Calculated properties

* CoSnS [P21/c]: r2SCAN one-dimensional rms displacement of Co atoms at 298 K 0.061 Å, one-dimensional rms displacement of Sn atoms at 298 K 0.070 Å, one-dimensional rms displacement of S atoms at 298 K 0.066 Å
* Mn2Sb3O6Cl [P2/c]: HSE06 largest absolute integrated magnetization in any Mn atomic sphere 4.11 μ_B